With PET-OMat-S (machine-learned potential), we obtain for CdSnSb2 [Pmn21] an energy relative to the I-42d order of 28.69 meV/atom.